Y6C2AsS3 [C2/m] / r2SCAN / single-crystal elastic constant C46 -5.7 GPa
In₅RhPr [P4/mmm] / r2SCAN / single-crystal elastic constant C11 140 GPa / single-crystal elastic constant C12 38.7 GPa / single-crystal elastic constant C13 46.2 GPa / single-crystal elastic constant C33 136 GPa / single-crystal elastic constant C44 39.7 GPa / single-crystal elastic constant C66 39.9 GPa
RuTaP [Pnma] / r2SCAN / single-crystal elastic constant C11 422 GPa / single-crystal elastic constant C12 233 GPa / single-crystal elastic constant C13 181 GPa / single-crystal elastic constant C22 403 GPa / single-crystal elastic constant C23 204 GPa / single-crystal elastic constant C33 505 GPa
YPdPtAg [Pmmm] / r2SCAN / single-crystal elastic constant C11 200 GPa / single-crystal elastic constant C12 129 GPa / single-crystal elastic constant C13 96.9 GPa / single-crystal elastic constant C22 190 GPa / single-crystal elastic constant C23 90.8 GPa / single-crystal elastic constant C33 179 GPa
BiSnBS4 [P21] / r2SCAN+rVV10 / single-crystal elastic constant C44 5.9 GPa / single-crystal elastic constant C55 13.5 GPa / single-crystal elastic constant C66 10.8 GPa / single-crystal elastic constant C15 -4.9 GPa / single-crystal elastic constant C25 -1.9 GPa / single-crystal elastic constant C35 4.7 GPa
In₂Co₄SrGe₄ [I4̄2m] / r2SCAN / single-crystal elastic constant C11 228 GPa / single-crystal elastic constant C12 42.6 GPa / single-crystal elastic constant C13 81.5 GPa / single-crystal elastic constant C33 212 GPa / single-crystal elastic constant C44 89.4 GPa / single-crystal elastic constant C66 68.1 GPa
Cr₄MnZnSe₈ [F4̄3m] / r2SCAN and HSE06 / single-crystal elastic constant C11 109 GPa / single-crystal elastic constant C12 60.4 GPa / single-crystal elastic constant C44 40.3 GPa
ScCl3·6H2O [P21/c] / r2SCAN+rVV10 / single-crystal elastic constant C44 7.5 GPa / single-crystal elastic constant C55 7.3 GPa / single-crystal elastic constant C66 12.4 GPa / single-crystal elastic constant C15 2.3 GPa / single-crystal elastic constant C25 0.9 GPa / single-crystal elastic constant C35 -2.3 GPa
C7H6N6O6 [P-1] / r2SCAN+rVV10 / single-crystal elastic constant C24 -0.8 GPa / single-crystal elastic constant C25 -0.1 GPa / single-crystal elastic constant C26 -1.5 GPa / single-crystal elastic constant C34 -3.5 GPa / single-crystal elastic constant C35 7.2 GPa / single-crystal elastic constant C36 0.1 GPa
manganochromite (Cr₂MnO₄) / r2SCAN+U / single-crystal elastic constant C11 252 GPa / single-crystal elastic constant C12 155 GPa / single-crystal elastic constant C44 90.9 GPa
NiNbP [Pnma] / r2SCAN / single-crystal elastic constant C11 369 GPa / single-crystal elastic constant C12 176 GPa / single-crystal elastic constant C13 158 GPa / single-crystal elastic constant C22 359 GPa / single-crystal elastic constant C23 189 GPa / single-crystal elastic constant C33 335 GPa
C₁₂H₁₄N₄O₄Zn [C2/c] / r2SCAN+rVV10 / single-crystal elastic constant C44 4.1 GPa / single-crystal elastic constant C55 6.5 GPa / single-crystal elastic constant C66 4.0 GPa / single-crystal elastic constant C15 -1.3 GPa / single-crystal elastic constant C25 0.1 GPa / single-crystal elastic constant C35 -1.1 GPa
BiBr₃ [C2/m] / r2SCAN+rVV10 / single-crystal elastic constant C46 -0.5 GPa
Cr₂TbKO₈ [P2₁2₁2₁] / r2SCAN / single-crystal elastic constant C11 56.9 GPa / single-crystal elastic constant C12 21.0 GPa / single-crystal elastic constant C13 20.0 GPa / single-crystal elastic constant C22 54.3 GPa / single-crystal elastic constant C23 28.3 GPa / single-crystal elastic constant C33 79.9 GPa
KLi6BiO6 [R-3m] / r2SCAN / single-crystal elastic constant C11 152 GPa / single-crystal elastic constant C12 66.4 GPa / single-crystal elastic constant C13 44.9 GPa / single-crystal elastic constant C33 190 GPa / single-crystal elastic constant C44 50.4 GPa / single-crystal elastic constant C14 17.2 GPa
Co₃(PO₄)₂·H₂O [P2₁/c] / r2SCAN+U / single-crystal elastic constant C46 1.8 GPa
Ti₄HfN₆ [Cmcm] / r2SCAN / single-crystal elastic constant C11 616 GPa / single-crystal elastic constant C12 144 GPa / single-crystal elastic constant C13 151 GPa / single-crystal elastic constant C22 505 GPa / single-crystal elastic constant C23 158 GPa / single-crystal elastic constant C33 405 GPa
BaCa2Au4 [Immm] / r2SCAN / single-crystal elastic constant C44 23.9 GPa / single-crystal elastic constant C55 14.6 GPa / single-crystal elastic constant C66 27.7 GPa
Co₂Sr₂CP₂ [C2/m] / r2SCAN / single-crystal elastic constant C11 189 GPa / single-crystal elastic constant C12 21.5 GPa / single-crystal elastic constant C13 40.9 GPa / single-crystal elastic constant C22 168 GPa / single-crystal elastic constant C23 52.2 GPa / single-crystal elastic constant C33 119 GPa
AgZnF3 [Pm-3m] / r2SCAN / single-crystal elastic constant C11 159 GPa / single-crystal elastic constant C12 68.2 GPa / single-crystal elastic constant C44 23.5 GPa
CoBaF₅ [P2₁2₁2₁] / r2SCAN+U / single-crystal elastic constant C44 22.4 GPa / single-crystal elastic constant C55 26.5 GPa / single-crystal elastic constant C66 37.1 GPa
Ga₂AuRh₂ [P4/mbm] / r2SCAN / single-crystal elastic constant C11 228 GPa / single-crystal elastic constant C12 175 GPa / single-crystal elastic constant C13 138 GPa / single-crystal elastic constant C33 280 GPa / single-crystal elastic constant C44 63.3 GPa / single-crystal elastic constant C66 32.4 GPa
NbVPt2 [P4/mmm] / r2SCAN / single-crystal elastic constant C11 365 GPa / single-crystal elastic constant C12 233 GPa / single-crystal elastic constant C13 166 GPa / single-crystal elastic constant C33 444 GPa / single-crystal elastic constant C44 159 GPa / single-crystal elastic constant C66 213 GPa
TaFeTe₂ [Cm] / r2SCAN+rVV10 / single-crystal elastic constant C11 155 GPa / single-crystal elastic constant C12 69.2 GPa / single-crystal elastic constant C13 12.6 GPa / single-crystal elastic constant C22 156 GPa / single-crystal elastic constant C23 12.6 GPa / single-crystal elastic constant C33 37.2 GPa
ZrSi₂ [Cmcm] / r2SCAN / single-crystal elastic constant C11 249 GPa / single-crystal elastic constant C12 77.2 GPa / single-crystal elastic constant C13 87.0 GPa / single-crystal elastic constant C22 187 GPa / single-crystal elastic constant C23 67.6 GPa / single-crystal elastic constant C33 297 GPa
CrO(SeO4) [P-1] / r2SCAN / single-crystal elastic constant C11 141 GPa / single-crystal elastic constant C12 45.8 GPa / single-crystal elastic constant C13 62.4 GPa / single-crystal elastic constant C22 144 GPa / single-crystal elastic constant C23 55.1 GPa / single-crystal elastic constant C33 226 GPa
MgAg₂SiTe₄ [I4̄2m] / r2SCAN+rVV10 / single-crystal elastic constant C11 58.4 GPa / single-crystal elastic constant C12 41.6 GPa / single-crystal elastic constant C13 40.0 GPa / single-crystal elastic constant C33 56.9 GPa / single-crystal elastic constant C44 17.9 GPa / single-crystal elastic constant C66 18.9 GPa
RhPt₂MgO₆ [Cmmm] / r2SCAN / single-crystal elastic constant C11 341 GPa / single-crystal elastic constant C12 155 GPa / single-crystal elastic constant C13 126 GPa / single-crystal elastic constant C22 355 GPa / single-crystal elastic constant C23 146 GPa / single-crystal elastic constant C33 339 GPa
PdIrMg₂ [P4/mmm] / r2SCAN / single-crystal elastic constant C11 228 GPa / single-crystal elastic constant C12 62.3 GPa / single-crystal elastic constant C13 105 GPa / single-crystal elastic constant C33 185 GPa / single-crystal elastic constant C44 84.7 GPa / single-crystal elastic constant C66 51.0 GPa
MoZrBaN₄ [P2₁/m] / r2SCAN / single-crystal elastic constant C46 -10.2 GPa
RbEuSe₂O₈ [C2/m] / r2SCAN / single-crystal elastic constant C11 20.4 GPa / single-crystal elastic constant C12 10.3 GPa / single-crystal elastic constant C13 6.3 GPa / single-crystal elastic constant C22 71.3 GPa / single-crystal elastic constant C23 21.1 GPa / single-crystal elastic constant C33 34.0 GPa
Mn₁₃Ho₁₀C₁₈ [I4̄3m] / r2SCAN / single-crystal elastic constant C11 315 GPa / single-crystal elastic constant C12 64.3 GPa / single-crystal elastic constant C44 88.7 GPa